Calculated properties

Valence-band holes in Ga2S3 (gallium(III) sulfide) (Imm2, no. 44) was studied in HSE06+SOC, where its S (900 K, doping 1e+18 cm⁻³) equals 718 uV/K, its S (900 K, doping 1e+19 cm⁻³) equals 520 uV/K, its S (900 K, doping 1e+20 cm⁻³) equals 323 uV/K and its S (900 K, doping 1e+21 cm⁻³) equals 136 uV/K.